| crystal | space group | case | method | result |
|---|---|---|---|---|
| RbAc2CuTeSe3 | #63 | - | HSE | calculated least direct gap 2.26 eV |
| antifluorite Li2Te | - | - | GW (G0W0@PBE) | calculated smallest direct gap 4.616 eV |
| CsAuS (cesium gold sulfide) | #63 | - | r²SCAN | calculated least direct gap 2.37 eV |
| γ-Mg2GeO4 | - | temperature: 300, bands: hse06, carriers: electrons, doping: 19 | AMSET (r2SCAN's bands fitted to HSE06's, with spin-orbit coupling) | mobility of electrons at 300 K by AMSET 247 cm²/(V s); mobility of electrons at 300 K by AMSET along the second-best axis 247 cm²/(V s); share of polar phonons in the pure crystal's scattering of electrons at 300 K 96 %; rate at which polar phonons scatter electrons in the pure crystal at 300 K 19.4 per ps; mobility with 10¹⁹ electrons per cm³ at 300 K by AMSET 110 cm²/(V s); conductivity with 10¹⁹ electrons per cm³ at 300 K by AMSET 177 S/cm |